DFT results

According to rVV10, 1T-PdSe<sub>2</sub> has an elastic stiffness coefficient c<sub>33</sub> of 65.53 GPa, an elastic stiffness coefficient c<sub>44</sub> of 13.13 GPa and a Poisson's ratio ν<sub>H</sub> in the Hill approximation of 0.344.